At the r2SCAN meta-GGA level, W3Hf2Ta3C8 [P2/m] shows a unit cell volume of 177.3 Å³ and a number of atoms in the cell of 16. According to r2SCAN meta-GGA, K₅RhO₄F₂ [Amm2] has a cell volume of 462.2 Å³ and a number of formula units Z of 2. According to HSE06 hybrid DFT, AlIn₂N₂Sb [Cm] has a volume of the unit cell of 222.2 Å³ and a number of atoms in the cell of 12. According to PBEsol+D3, CaPb₂ [R3̄m] has a unit cell volume (hexagonal axes) of 288.8 Å³ and a number of formula units Z of 3. According to r2SCAN+U, stibivanite-2O (VSb₂O₅) has a volume of the conventional unit cell (Z = 4) of 481.9 Å³. At the r2SCAN meta-GGA level, InGa₅N₆ [Cm] shows a unit cell volume (24 atoms) of 290.2 Å³. At the DFT (PBEsol) level, CsLiCdSe₂ [C2] (remark: doubtful: it relaxed to a cell whose proportions differ from the given one's by over 8%) shows a volume of the conventional unit cell (Z = 2) of 275.5 Å³. According to r2SCAN meta-GGA, SrAuAs [P6₃/mmc] has a cell volume V of 148.9 Å³, a number of formula units Z of 2 and a volume per atom of 24.82 Å³. At the HSE06 hybrid DFT level, Nb₄ZnAlC₂ [P6̄m2] shows a cell volume (8 atoms) of 115.9 Å³. At the SevenNet-0 (machine-learned potential) level, KAuS₂ [P4/mbm] shows a unit cell volume (8 atoms) of 206.8 Å³. According to r2SCAN meta-GGA, chalcopyrite AgInSe2 [I-42d] has a volume of the unit cell (Z = 4) of 449.3 Å³. At the DFT (PBE) level, tetragonal yttrium dicarbide [I4/mmm] shows a unit cell volume (Z = 2) of 83.67 Å³.